Within r2SCAN+U, triclinic Na4NiTeO6 (No. 2) is found to have an electron DOS effective mass of 0.30 m0, a N_C (300 K) of 4e+18 per cm³, an energy separation to the next conduction band of the same spin of 1.26 eV, a separation between E_c↑ and E_c↓ of 0.07 eV, a hole effective mass m_h* of 21 m0 and a valence band DOS mass of 10 m0.

Within r2SCAN+rVV10, tetragonal CaPbSe2 (No. 123) is found to have an electron DOS effective mass of 0.32 m0, a N_C (300 K) of 4.5e+18 per cm³, a gap to the next-higher conduction band of 0.31 eV, a hole effective mass m_h* of 0.15 m0, a valence band DOS mass of 0.22 m0 and a N_v at 300 K of 2.6e+18 per cm³.